## AlB2-type WB2 (P6/mmm)
HSE results
cell volume: 26.03 Å³
number of atoms in the cell: 3

## monoclinic BiAsSe$_{3}$ (P2$_{1}$/m, monoclinic)
AM05 results
cell volume: 276.8 Å³
number of formula units Z: 2

## chalcopyrite CaGeN$_{2}$
GGA-PBEsol results
cell volume (16 atoms): 208.3 Å³

## rhombohedral Ge$_{2}$SiC (R3m, rhombohedral)
PET-OMAD-S (machine-learned potential) results
cell volume (hexagonal axes, 12 atoms): 193.9 Å³

## orthorhombic Sc$_{2}$Zn$_{3}$Al$_{3}$ (Amm2, orthorhombic)
r²SCAN results
cell volume: 265.4 Å³
number of formula units Z: 2
volume per atom: 16.59 Å³

## tetragonal MgFeGe (P4/nmm, tetragonal)
revTPSS results
cell volume (Z = 2): 92.82 Å³

## Li2BeO2 (P-3m1)
r2SCAN+rVV10 results
cell volume: 34.60 Å³
number of formula units Z: 1
volume per atom: 6.920 Å³

## cubic ZnNi$_{2}$Sb (Fm$\bar{3}$m, cubic)
GGA-PBEsol results
cell volume: 215.8 Å³
number of formula units Z: 4